We ran PBE+D3(BJ) on a free-standing 2D crystal of HfSnS2Se2 in P2/m, No. 10 (1L) and found that its cleaving energy is 0.4 J/m2. When a free-standing 2D crystal of SnPb3O4 in I4mm, No. 107 (1L) is calculated with rev-vdW-DF2, the cleaving energy is 0.3 J/m2. We ran DFT (LDA) on a free-standing 2D crystal of MoSeTe in P-3m1, No. 164 (2 ML) and found that its cleaving energy is 0.2 J/m2. When a sheet of ZrSeTe in P3m1 (3 layers) is calculated with PBE+D3(BJ), the cleaving energy is 0.5 J/m2.